Within r2SCAN+rVV10, zirconium tin selenide (Zr4SnSe8) in R-3m is found to have a states at the Fermi level per eV per atom of its element (Zr 4d) of 0.96, a states at the Fermi level per eV per atom of its element (Sn 5s) of 0.034, a states at the Fermi level per eV per atom of its element (Sn 5p) of 0.058 and a states at the Fermi level per eV per atom of its element (Se 4p) of 0.11.

Within r²SCAN, the Hf-Mn-Sn compound HfMn6Sn6 in P6/mmm is found to have a log moment slope with log volume of 0.94 and a hydrostatic bulk modulus of 64.9 GPa.

Within r2SCAN with HSE06 band edges, Ta5Si3 deposited on Si(100), with Li segregation (remark: this method failed its lab check) is found to have an electron barrier of 0.42 eV and a hole barrier of 0.70 eV.

A (100) slab of potassium indium telluride (KInTe2) in I4/mcm was studied in r²SCAN, where its surface ionization energy equals 5.62 eV.

Y6SiTe3Se2 in C2/m was studied in r2SCAN+rVV10, where its computed band gap equals 0.00 eV.

Within r²SCAN, the Cr-Ni-Pd-Pt compound CrNiPdPt in I-4m2 is found to have a sizes of spin moments (with spin-orbit coupling, Cr) of 3.06 μB and a sizes of spin moments (with spin-orbit coupling, Ni) of 0.78 μB.

Within r²SCAN, Pt substituting for Co at the type-A CoSi2(111)/Si(111) interface (incorporated dose: 1.95x10^14 at/cm2) (remark: another sort of site lies lower; the contact is strongly strained; an idealized interface; this method failed its lab check) is found to have an energy relative to the main interface site (in place of Si, in the interior of Si) of 1.21 eV, an energy relative to the main interface site (in place of Si, in the second atomic layer of Si) of -0.26 eV, an energy relative to the main interface site (in place of Co, in the second atomic layer of CoSi2) of 0.00 eV and an energy relative to the main interface site (in place of Co, in the interior of CoSi2) of -0.49 eV.

Within HSE06+SOC, holes in Ba2Ag2SbP in P-6m2 is found to have a Seebeck coefficient at 300 K (doping 1e+18 per cm³) of 279 μV/K, a Seebeck coefficient at 300 K (doping 1e+19 per cm³) of 117 μV/K and a Seebeck coefficient at 300 K (doping 1e+20 per cm³) of 49 μV/K.

sodium scandium vanadium chloride (NaScVCl6) in P-31c was studied in r2SCAN+U, where its electrons per atom (filled shells, Sc 3d) equals 1.5, its electrons per atom (filled shells, V 3d) equals 3.6, its band centre from the valence band top (filled shells, V 3d) equals -0.84 eV, its electrons per atom (filled shells, Cl 3p) equals 5.5 and its band centre from the valence band top (filled shells, Cl 3p) equals -3.57 eV.

Within GGA-PBEsol, a (110) film of Hf-Ru-Pd compound Hf3RuPd2 (≈9 Å thick, Pd → Cu substitution at the outermost Pd sites) is found to have a density of states within about 0.2 eV of the Fermi level of 0.852 states/eV per atom.

Within r²SCAN, the Sc-Hf-Ir compound ScHf3Ir12 in P4/mmm is found to have a formation energy of -0.80 eV per atom.

Within r²SCAN, neutral V_O in Lu2Ge2O7 (lutetium digermanate) in P4_12_12 (Wyckoff position 4a at (0.8, 0.8, 0), O-rich limit) is found to have a unrelaxed formation energy of 4.49 eV and a change of net moment of 0.0 μB.

Within SevenNet-l3i5 (machine-learned potential), Ni5InP in P4/mmm is found to have a volume of 12.5 Å³ per atom.

Within PET-OMAD-S (machine-learned potential), Nb3W4Mo in I4/mmm (at 10 GPa) is found to have a volume of 15.6 Å³ per atom.

manganese nickel platinum nitride (MnNi2PtN) in P4/mmm was studied in r²SCAN, where its net magnetic moment equals 0.13 μB per atom.

Within r2SCAN+rVV10 with HSE06 band edges, a SrMg2As2(0001)/Bi2S3(100) stack is found to have a valence offset (film less substrate) of 1.35 eV.

Rb2LiGaSb2 in Ibam was studied in r2SCAN+rVV10, where its electron mass (along c) equals 0.48 m_e, its electron mass (along a) equals 0.54 m_e and its electron mass (along b) equals 26 m_e.

Within Meep, on r2SCAN with the gap of HSE06, strontium copper neptunium sulfide (Sr2Cu2NpS5) in C2/m is found to have a contrast of the mask's dense lines of 99.9 % and a mask's difference in best focus between two pitches of 9.5 nm.

B2 LaMg in Pm-3m was studied in r²SCAN, where its density equals 4.30 g/cm³, its energy above competing phases equals -6 meV/atom and its cohesive energy equals 2.95 eV/atom.

K2CrOF5 in Cmcm was studied in r2SCAN+U and HSE06, where its electronic permittivity equals 2.20, its ionic permittivity equals 3.54, its refractive index equals 1.48, its birefringence equals 0.054, its reflectance below the gap equals 0.038 and its electronic polarisability equals 9.22 Å³ per formula unit.

Within r2SCAN0, NaCaB5O6(OH)6·5H2O in P-1 is found to have a computed band gap of 8.15 eV.

A nearest-neighbor N_S–V_S pair in tungstenite (tungsten(IV) sulfide) in P6_3/mmc was studied in r²SCAN, where its binding energy (positive if they attract) (N_S(0) + v_S(0) → N_S–v_S(0)) equals 0.27 eV and its binding energy (positive if they attract) (N_S(-1) + v_S(0) → N_S–v_S(-1)) equals 0.08 eV.

Within r²SCAN, Se impurity on the Si site at the interface between C54-phase TiSi2(311) and Si(111) (incorporated dose: 1.3x10^14 at/cm2) (remark: the contact is strongly strained; an idealized interface; this method failed its lab check) is found to have a segregation energy (from the interior of Si) of -2.00 eV, a segregation energy (from the interior of C54-TiSi2) of -0.58 eV and a partition energy (inside C54-TiSi2 less inside Si) of -1.42 eV.

LiTi6C5O2 in R-3m was studied in r²SCAN, where its bulk modulus equals 207 GPa.